Calculated properties

When Ba4In2Se2S5 in P4/mbm, #127 is calculated with r2SCAN+rVV10, the mean Bader atomic volume of barium is 26.6 Å3, the mean Bader atomic volume of indium is 18.7 Å3, the mean Bader atomic volume of selenium is 37.4 Å3 and the mean Bader atomic volume of sulfur is 30.3 Å3.

We ran r²SCAN on Li2Sr2Ge3 in Cmcm, #63 and found that its mean Bader atomic volume of lithium is 4.0 Å3, its mean Bader atomic volume of strontium is 20.6 Å3 and its mean Bader atomic volume of germanium is 38.2 Å3.

We ran r2SCAN+U on La2ZnMnO6 in P21/c, #14 and found that its mean Bader atomic volume of lanthanum is 17.3 Å3, its mean Bader atomic volume of zinc is 8.0 Å3, its mean Bader atomic volume of manganese is 6.5 Å3 and its mean Bader atomic volume of oxygen is 11.6 Å3.

We ran r²SCAN on ZrCo2Al5 in I4/mmm and found that its mean Bader atomic volume of zirconium is 16.4 Å3, its mean Bader atomic volume of cobalt is 21.1 Å3 and its mean Bader atomic volume of aluminum is 11.2 Å3.